Simulation summary

r2SCAN+rVV10 predicts that Fr2ThPo3 (C2/m) has a volume of the conventional unit cell (Z = 4) of 1181 Å³. PET-MAD-S 1.6+D3(BJ) (machine-learned potential) gives ordered In₀.₆Al₀.₄P (Imm2, No. 44) a conventional cell volume of 462.9 Å³ and a number of atoms in the cell of 20. r²SCAN predicts that Hf₂Zr₂VN₅ (C2/m, No. 12) has a unit cell volume of 228.5 Å³, a number of atoms in the cell of 20 and a volume per atom of 11.42 Å³. PBEsol+D3(BJ) predicts that GaSeI (P2₁/m, No. 11) (remark: doubtful: it relaxed to a cell whose proportions differ from the given one's by over 8%) has a volume of the unit cell (Z = 2) of 170.0 Å³. r²SCAN predicts that KSbF₆ (R-3, No. 148) has a volume of the unit cell (hexagonal axes, Z = 3) of 439.0 Å³. PET-OMat-S (machine-learned potential) predicts that BaSrZn2O2S2 (Amm2) has a unit-cell volume (16 atoms) of 306.8 Å³. Stillinger-Weber (force field) predicts that Cd₆S₃Se₂Te (P31m, No. 157) has a cell volume V of 326.1 Å³ and a number of formula units Z of 1. r²SCAN predicts that Ba₄Cd₃Tl (I4/mmm, No. 139) has a cell volume V (Z = 2) of 610.4 Å³ and a volume per atom of 38.15 Å³. PBE gives D03 Cu₃Al a unit cell volume (Z = 4) of 201.1 Å³. r2SCAN+rVV10 gives Hf₆CdBi₂ (P-62m, No. 189) a unit-cell volume (9 atoms) of 201.3 Å³ and a volume per atom of 22.37 Å³. r2SCAN+U gives Cs₂UBr₆ (Fm-3m, No. 225) a unit cell volume (Z = 4) of 1415 Å³. PBEsol+U gives BeMnO₂ (I-42d, No. 122) (remark: not the ground state) a cell volume (Z = 4) of 156.6 Å³. r2SCAN+U gives BaPb₂Co₃Ge₃O₁₂ (P6₃, No. 173) a unit-cell volume of 656.0 Å³ and a number of atoms in the cell of 42. PET-OMat-S (machine-learned potential) predicts that Sc₂Mn₂N₃Cl₃ (P-6m2, No. 187) has a volume of the unit cell (Z = 1) of 162.8 Å³. PBE predicts that SrHfSb₂Te₂ (P4mm, No. 99) has a volume of the conventional unit cell of 173.4 Å³ and a number of formula units Z of 1. r2SCAN+U gives Mn₁₆O₃₁S (Fmm2, No. 42) a unit cell volume of 1818 Å³, a number of atoms in the cell of 192 and a volume per atom of 9.470 Å³. r²SCAN predicts that Ba₂AuSn (P2₁/m, No. 11) has a cell volume (8 atoms) of 297.8 Å³. r²SCAN gives La₃Y₄In₄ (Immm, No. 71) a unit cell volume (22 atoms) of 710.4 Å³. PBEsol gives Al3TaO7 (C2221) a volume of the conventional unit cell of 440.8 Å³ and a number of formula units Z of 4. PET-OMAD-S (machine-learned potential) predicts that Al7P2As5 (R3m) has a volume of the unit cell (hexagonal axes, 42 atoms) of 930.7 Å³. r2SCAN+rVV10 gives CaMo₃S₄ (P-1, No. 2) a unit cell volume of 303.0 Å³ and a number of formula units Z of 2. PET-OMat-S (machine-learned potential) gives Mo₂N (Pmmn, No. 59) a unit cell volume (6 atoms) of 72.51 Å³. r²SCAN gives TiV3Mn6Fe8Si6 (P-3m1) a unit cell volume (Z = 1) of 263.5 Å³. HSE06 gives NaHF₂ (Pnnm, No. 58) a volume of the conventional unit cell of 90.48 Å³, a number of formula units Z of 2 and a volume per atom of 11.31 Å³.